First-principles data

BEEF-vdW gives HRhS2 in Pmn2_1, orthorhombic (-1% biaxial strain in the (010) plane) (remark: without LO-TO splitting) a highest optical phonon frequency at Γ of 2584 cm-1.
DFT (r2SCAN) gives MgPtSi in Pnma (remark: without LO-TO splitting) a highest optical phonon frequency at Γ of 390 cm-1.
DFT (r2SCAN) predicts that Hf2Zr4MnSn2 in Amm2, orthorhombic (remark: without LO-TO splitting) has a highest optical phonon frequency at Γ of 221 cm-1.
DFT (r2SCAN) gives Cs2LaBiTe4 in P2/m (remark: without LO-TO splitting) a highest optical phonon frequency at Γ of 137 cm-1.
r²SCAN+U gives VSbF5 in C2/c (remark: has imaginary modes; without LO-TO splitting) a highest optical phonon frequency at Γ of 541 cm-1.
SevenNet-0 (machine-learned potential) gives MnPtCoAl in F-43m, cubic (remark: without LO-TO splitting) a highest optical phonon frequency at Γ of 216 cm-1.
DFT (r2SCAN) gives YScO2Se in P2_1/m, monoclinic (remark: without LO-TO splitting) a highest optical phonon frequency at Γ of 567 cm-1.
DFT-PBEsol predicts that BaZnSn in C2/m, monoclinic (remark: without LO-TO splitting) has a highest optical phonon frequency at Γ of 153 cm-1.
SevenNet-0 (machine-learned potential) predicts that Ba2Cu2Cd2S5 in C2/m (remark: without LO-TO splitting) has a highest optical phonon frequency at Γ of 247 cm-1.
DFT (r2SCAN) predicts that InAsF6 in R-3, rhombohedral (remark: without LO-TO splitting) has a highest optical phonon frequency at Γ of 659 cm-1.
DFT (r2SCAN) gives CsRbLiRhBr6 in P3m1, trigonal (+1.5% biaxial strain in the (11-20) plane) (remark: without LO-TO splitting) a highest optical phonon frequency at Γ of 276 cm-1.
r²SCAN+rVV10 predicts that NH4AlF4 in P4_2/mbc, tetragonal (remark: without LO-TO splitting) has a highest optical phonon frequency at Γ of 3361 cm-1.